DFT results

| Formula | Symmetry | Theory | Remark | Result |
|---|---|---|---|---|
| Co4Fe3Si | Im-3m | r2SCAN meta-GGA | - | largest atomic moment 3.11 μB; magnetisation 2.02 T; size of the spin polarisation at Fermi level 10 %; lead of parallel spins over the best other order 197 meV per magnetic atom |
| CeO6Sr2Ta | C2/m | r2SCAN+U | the magnetic order is undecided | largest atomic moment 0.93 μB; magnetisation 0.08 T; lead of parallel spins over the best other order 0.0 meV per magnetic atom |
| BiMn2O5 | Pbam | r2SCAN+U | - | largest atomic moment 3.30 μB; magnetisation 0.00 T; lead of parallel spins over the best other order -3 meV per magnetic atom |
| As3CoMgO12Ti | R3c | r2SCAN+U | - | largest atomic moment 3.03 μB; magnetisation 0.00 T; lead of parallel spins over the best other order -28 meV per magnetic atom |
| Mn3Se5Si | P2_1 | r2SCAN+rVV10 | - | largest atomic moment 4.24 μB; magnetisation 0.00 T; lead of parallel spins over the best other order -96 meV per magnetic atom |
| HfIrO6Pt | P2_1/c | r2SCAN meta-GGA | the magnetic order is undecided | largest atomic moment 0.17 μB; magnetisation 0.00 T; size of the spin polarisation at Fermi level 0.00 %; lead of parallel spins over the best other order -3.6 meV per magnetic atom |
| Al3Hf2Ni | R-3m | r2SCAN meta-GGA | - | largest atomic moment 0.39 μB; magnetisation 0.00 T; size of the spin polarisation at Fermi level 0.00 %; lead of parallel spins over the best other order -12 meV per magnetic atom |
| Fe5Ni4 | I4/mmm | r2SCAN meta-GGA | - | largest atomic moment 3.00 μB; magnetisation 1.946 T; size of the spin polarisation at Fermi level 32 %; lead of parallel spins over the best other order 103 meV per magnetic atom |
| AgNpPt4 | F-43m | r2SCAN+rVV10 | - | largest atomic moment 3.25 μB; magnetisation 0.00 T; size of the spin polarisation at Fermi level 0.00 %; lead of parallel spins over the best other order -15 meV per magnetic atom |
| MnRh3 | Pm-3m | r2SCAN meta-GGA | - | largest atomic moment 3.72 μB; magnetisation 0.00 T; size of the spin polarisation at Fermi level 0.00 %; lead of parallel spins over the best other order -131 meV per magnetic atom |
| Ti10CoAs5 | I422 | r2SCAN meta-GGA | - | largest atomic moment 1.19 μB; magnetisation 0.00 T; size of the spin polarisation at Fermi level 0.00 %; lead of parallel spins over the best other order -5 meV per magnetic atom |
| Ba4Ag3Mn2O4S4 | Ibam | r2SCAN meta-GGA | the magnetic order is undecided | largest atomic moment 3.74 μB; magnetisation 0.00 T; size of the spin polarisation at Fermi level 0.00 %; lead of parallel spins over the best other order -2 meV per magnetic atom |